Simulation summary

formula	symmetry	functional	result
rhombohedral CaSnS<sub>3</sub>	R-3	r2SCAN	unit cell volume (hexagonal axes, 30 atoms) 720.3 Å³
tetragonal CaRhNiSi<sub>2</sub>	I-4m2	LDA	unit cell volume 152.4 Å³; number of atoms in the cell 10
trigonal Zr<sub>3</sub>TiC<sub>2</sub>In<sub>2</sub>	P3m1	PET-MAD-S 1.6 (machine-learned potential)	cell volume V (8 atoms) 140.8 Å³
monoclinic Cu<sub>2</sub>HgGeSeTe<sub>3</sub>	Cm	N12	conventional cell volume 432.0 Å³; number of atoms in the cell 16
Zr6FeSe2	P-62m	HSE12	cell volume V (Z = 1) 172.0 Å³
tetragonal Co<sub>3</sub>NiSn<sub>2</sub>	P4/mmm	r2SCAN	volume of the unit cell 82.68 Å³; number of formula units Z 1; volume per atom 13.78 Å³
trigonal SrCuTeO<sub>6</sub>	P-31c	PBEsol	unit-cell volume (Z = 2) 243.4 Å³
hexagonal BaCuP	P6<sub>3</sub>/mmc	r2SCAN	unit cell volume (6 atoms) 140.0 Å³
monoclinic Na<sub>2</sub>CrSbTe<sub>4</sub>	P2/m	r²SCAN+rVV10	volume of the conventional unit cell (8 atoms) 228.8 Å³
MgYCu4	F-43m	PBEsol	unit cell volume 362.1 Å³; number of atoms in the cell 24
orthorhombic K<sub>3</sub>NaSe<sub>2</sub>	Ibam	r²SCAN+rVV10	cell volume 767.5 Å³; number of formula units Z 4
tetragonal Ga<sub>7</sub>As<sub>6</sub>Sb	I-4m2	PET-OMAD-S (machine-learned potential)	volume of the unit cell 657.8 Å³; number of atoms in the cell 28
rhombohedral HgGaSSe	R3m	vdW-DF2	volume of the unit cell (hexagonal axes, Z = 6) 684.5 Å³
trigonal Cd<sub>4</sub>Be<sub>2</sub>STe<sub>5</sub>	P3m1	PBEsol	volume of the conventional unit cell 343.6 Å³; number of formula units Z 1; volume per atom 28.63 Å³
TiAl3-type TaPd<sub>3</sub>	-	r²SCANh	unit cell volume (Z = 2) 120.6 Å³
tetragonal Na<sub>2</sub>InAlS<sub>4</sub>	I-4	r²SCAN+rVV10	unit cell volume 382.2 Å³; number of formula units Z 2
Y4Li4Se3STe4	Pm	HSE06	unit cell volume 417.9 Å³; number of formula units Z 1; volume per atom 26.12 Å³
rhombohedral AuSn<sub>2</sub>	R-3m	LDA+SOC	unit cell volume (hexagonal axes) 215.8 Å³; number of atoms in the cell 9; volume per atom 23.98 Å³
monoclinic CuBiCl<sub>4</sub>	C2/m	LDA	cell volume V (Z = 2) 280.5 Å³
trigonal Cd<sub>5</sub>SnS<sub>4</sub>Te<sub>2</sub>	P3m1	vdW-DF3-opt1	unit cell volume (12 atoms) 349.6 Å³
triclinic Y<sub>3</sub>InO	P1	r²SCAN+rVV10	volume of the conventional unit cell 251.0 Å³; number of formula units Z 2
BiGa2O5	C2/c	r²SCAN+rVV10	volume of the unit cell (64 atoms) 745.0 Å³; volume per atom 11.64 Å³
monoclinic Te<sub>2</sub>SbAsI<sub>2</sub>	Pm	SevenNet-l3i5+D3(BJ) (machine-learned potential)	unit cell volume (Z = 1) 201.9 Å³
rhombohedral barium orthovanadate	R-3m	HSE06	unit-cell volume (hexagonal axes, Z = 3) 620.5 Å³
trigonal TiTaSTe<sub>3</sub>	P3m1	LDA	cell volume (6 atoms) 140.3 Å³
P4SiSe8	F-43m	SevenNet-0 (machine-learned potential)	unit-cell volume (52 atoms) 1375 Å³; volume per atom 26.44 Å³
tetragonal Th<sub>5</sub>O<sub>8</sub>Te<sub>2</sub>	I4/mmm	PBEsol	unit cell volume 516.9 Å³; number of formula units Z 2
orthorhombic MgBe<sub>2</sub>H<sub>6</sub>	F222	HSE06	unit cell volume (Z = 4) 437.8 Å³
ReMoS2Se2	P3m1	PBE+D3(BJ)	unit-cell volume 108.8 Å³; number of atoms in the cell 6; volume per atom 18.13 Å³
monoclinic TiTaO<sub>4</sub>	P2<sub>1</sub>/c	r2SCAN	volume of the unit cell 136.0 Å³; number of formula units Z 2
BaRh2	Fd-3m	MACE-MPA-0 (machine-learned potential)	volume of the conventional unit cell 499.9 Å³; number of atoms in the cell 24
tetragonal RuPt<sub>2</sub>AgAl<sub>2</sub>	P-4m2	r2SCAN	unit cell volume 105.0 Å³; number of atoms in the cell 6